Q: What does r2SCAN give for cubic intermetallic ZrNbAl4 (space group F-43m)?
A: The average volume of zirconium atoms by Bader partitioning is 15.9 Å³, the average volume of niobium atoms by Bader partitioning is 19.8 Å³ and the average volume of aluminum atoms by Bader partitioning is 16.0 Å³.

Q: What does r2SCAN give for the (131) surface of Sc2Se3 (space group C2/m) (ending in Sc2Se3 over Sc2Se3)?
A: The surface energy γ is 0.48 J/m^2.

Task: estimate the r2SCAN + spin-orbit coupling result for conduction-band electrons in cubic ordered Ga0.25Al0.75Sb (space group P-43m) (remark: The undoped crystal's own electrons and holes change the coefficient by 10 μV/K or more up to 10¹⁸ per cm³ at 900 K, and the second set's often at heavier doping and lower temperature too. Those values hang on the gap, and on giving electrons and holes the same relaxation time. r2SCAN usually makes a gap too narrow. HSE06 gives these bands a gap of 0.90 eV).
Answer: Seebeck coefficient S at T = 600 K and doping concentration 1e+18 cm⁻³ -338 uV/K, Seebeck coefficient S at T = 600 K and doping concentration 1e+19 cm⁻³ -166 uV/K and Seebeck coefficient S at T = 600 K and doping concentration 1e+20 cm⁻³ -81 uV/K

Task: estimate the r2SCAN result for tetragonal Ni5AlSi (nickel aluminum silicide) (space group P4/mmm).
Answer: stiffness coefficient c11 270 GPa, stiffness coefficient c12 146 GPa, stiffness coefficient c13 170 GPa, stiffness coefficient c33 251 GPa, stiffness coefficient c44 120 GPa and stiffness coefficient c66 107 GPa

Q: What does r2SCAN give for Pb2GeSi (space group I212121)?
A: The mean atomic volume is 30.4 Å³/atom.

Q: What does G0W0@r2SCAN give for monoclinic Li2Sn2S3 (lithium tin sulfide) (space group C2/m)?
A: The G₀W₀ onset energy for fast impact ionization by hot electrons is 5.47 eV, the calculated G0W0 band gap used for the impact ionization rates is 0.99 eV, the G0W0 onset energy for rapid impact ionization by hot holes is 4.9 eV and the G0W0 electron lifetime at 15 eV above the CBM is 0.49 fs.

Task: estimate the r2SCAN result for triclinic YO2 (yttrium oxide) (space group P-1).
Answer: magnetization 0.096 T

Task: estimate the r2SCAN+rVV10 result for monoclinic SnHPO3 (space group Cc) (at a temperature of 300 K).
Answer: 50% quantile of the κL-weighted phonon frequency distribution 37 cm^-1 and 90% quantile of the κL-weighted phonon frequency distribution 86 cm^-1

Q: What does HSE06 give for monoclinic CsPdRu2O8 (cesium palladium ruthenium oxide) (space group C2/m)?
A: The max. abs. magnetic moment per Ru atom (within atomic spheres) is 0.67 μB, the max. abs. magnetic moment per Pd atom (within atomic spheres) is 0.53 μB and the max. abs. magnetic moment per O atom (within atomic spheres) is 0.23 μB.

Q: What does r2SCAN give for Ba2ZrF8 (space group Pnma)?
A: The square root of the per-axis mean-square displacement (MSD) of Ba at 0 K is 0.038 angstrom, the square root of the per-axis mean-square displacement (MSD) of Zr at 0 K is 0.035 angstrom and the square root of the per-axis mean-square displacement (MSD) of F at 0 K is 0.065 angstrom.

Q: What does r2SCAN+rVV10 shifted to the HSE06 gap give for tetragonal SrGa2Te4 (strontium gallium telluride) (space group I422)?
A: The calculated absorption onset energy minus bandgap is 1.32 eV, the direct-transition absorption onset at α = 10 × 10⁴ cm⁻¹ is 2.48 eV, the absorption coefficient at 589 nm from direct transitions is 0.37 per μm and the ideal solar cell efficiency η (thickness L = 0.5 μm, direct absorption) is 7.1 %.

Task: estimate the r2SCAN result for hexagonal Y3CuAl3Ge2 (yttrium copper aluminum germanide) (space group P-62m).
Answer: mean imaginary dielectric constant ε₂ due to interband transitions at wavelengths of 800 to 2500 nm 22

Task: estimate the r2SCAN with HSE06 band edges result for Mg vacancy in Cu2MgTiS4 (space group I-42m) (in the growth that favours it most) (remark: further charges may be stable).
Answer: defect formation enthalpy with the Fermi energy at midgap 0.76 eV

Task: estimate the PBEsol result for the (100) surface of TaMo (space group P4/nmm) (6.4 Å film).
Answer: surface energy γ 3.63 J/m^2

Task: estimate the r2SCAN+U+rVV10 result for tetragonal Cs3MnCl5 (cesium manganese chloride) (space group I4/mcm).
Answer: crystallographic density Dx 3.44 g/cm³ and energy above the convex hull of competing phases 18 meV per atom
When it is measured, the density is 3.3 g/cm³ (Cs3CoCl5 type, X-ray density).

Task: estimate the r2SCAN result for monoclinic Cu2Ge2O5 (space group P2/m).
Answer: mean atomic volume 10.7 Å³/atom

Q: What does PBEsol+DMFT give for cubic intermetallic NbCo2Ti (space group Fm-3m)?
A: The largest long-lived d-shell local moment in the paramagnetic state is 0.722 μB, the maximum instantaneous local moment of a d shell is 1.771 μB and the ratio of the quasiparticle effective mass to the band mass is 2.057.

Task: estimate the HSE06 result for orthorhombic Zn2Mg2S3Te (space group Cmmm) (remark: without LO-TO splitting).
Answer: highest optical phonon frequency at Γ 293 cm^-1

Q: What does HSE06 give for rhombohedral Sr3YCoO6 (strontium yttrium cobalt oxide) (space group R-3c)?
A: The calculated smallest direct band-gap energy Eg,dir is 4.38 eV and the calculated band gap with SOC is 4.32 eV.

Q: What does AMSET without the carriers' screening of phonons (r2SCAN's bands fitted to HSE06's, with spin-orbit coupling) give for monoclinic Rb4P2Se9 (space group C2/c)?
A: The POP share of the total hole scattering rate at 600 K (pure crystal) is 97 %, the p-type power factor anisotropy at 600 K (AMSET, best-axis peak over worst-axis value at the same doping) is 2.6, the doping-optimised p-type AMSET power factor along the most favourable axis at 600 K is 0.4 μW/(cm K²), the σ (p = 10¹⁹ cm⁻³, 600 K, AMSET) is 0.00 S/cm and the μp from AMSET at 600 K and 10¹⁹ holes/cm³ is 0.0 cm²/(V s).

Task: estimate the r2SCAN result for orthorhombic InLiGeO4 (space group Pnma).
Answer: centroid of the Li-projected phonon DOS 300 cm^-1, centroid of the In-projected phonon DOS 174 cm^-1, centroid of the Ge-projected phonon DOS 297 cm^-1 and centroid of the O-projected phonon DOS 456 cm^-1

Q: What does r2SCAN give for monoclinic Ta2Cr4Zn3C3 (tantalum chromium zinc carbide) (space group C2/c)?
A: The Ta 5d electron count per atom (filled states) is 4.0, the Ta 5d-band center vs. EF (occupied states) is -3.31 eV, the Cr 3d electron count per atom (filled states) is 5.2, the Cr 3d-band center vs. EF (occupied states) is -2.60 eV, the Zn 3d electron count per atom (filled states) is 9.9 and the Zn 3d-band center vs. EF (occupied states) is -7.35 eV.

Q: What does r2SCAN+U give for orthorhombic Mg3NiO4 (magnesium nickel oxide) (space group Cmmm)?
A: The net magnetic moment μ is 0.00 μB/atom.

Task: estimate the r2SCAN result for orthorhombic intermetallic Ni2Pt (space group Immm).
Answer: bulk modulus 228 GPa

Q: What does DD-RSH-CAM give for Si on P's site in IrP2 (space group P21/c) (site 4e at 0.34 0.62 0.13)?
A: The (-/0) CTL above the VBM is 0.02 eV and the (-/0) CTL below the CBM is 0.92 eV.

Task: estimate the r2SCAN+U result for monoclinic Co2O3H3Cl (space group C2/m).
Answer: stiffness coefficient c44 17.4 GPa, stiffness coefficient c55 23.0 GPa, stiffness coefficient c66 38.4 GPa, stiffness coefficient c15 -0.6 GPa, stiffness coefficient c25 5.1 GPa and stiffness coefficient c35 -10.9 GPa

Task: estimate the r2SCAN result for monoclinic K3Ba2TcO6 (potassium barium technetium oxide) (space group C2/m).
Answer: electron m* (∥ b) 7.8 m0, electron effective mass perpendicular to the bc plane 11 m0 and electron effective mass along the c axis 34 m0

Task: estimate the r2SCAN+rVV10 with HSE06 band edges result for a vacancy on the copper sublattice (V_{Cu}) in orthorhombic KCu2NbSe4 (potassium copper niobium selenide) (space group Ama2) (4b position, fractional coordinates 0.25, 0.39, 0.25, optimal growth conditions for forming the defect).
Answer: formation energy E_f of the defect with charge 0 for a Fermi level at the top of the valence band 1.12 eV and formation energy E_f of the defect with charge -1 for a Fermi level at the top of the valence band 1.25 eV

Q: What does r2SCAN give for LiLa2OsO6 (space group P21/c)?
A: The ⟨q_Bader⟩(Li) is 0.91 e, the ⟨q_Bader⟩(La) is 2.17 e, the ⟨q_Bader⟩(Os) is 2.25 e and the ⟨q_Bader⟩(O) is -1.25 e.

Q: What does EV93 give for triclinic ZrAg2BaTeS2Se (space group P1) (remark: doubtful)?
A: The orientationally averaged effective hole mass (harmonic average) is 0.750 m0.

Task: estimate the HSE06 result for triclinic C13H18BrNO2S (space group P-1).
Answer: calculated smallest direct band-gap energy Eg,dir 5.05 eV and calculated band gap with SOC 5.00 eV

Q: What does r2SCAN+D3(BJ) give for tetragonal intermetallic SrMgAgSn2 (space group I-4m2)?
A: The electronic DOS in a window of about ±0.2 eV centered on the Fermi energy is 0.209 states/eV per atom.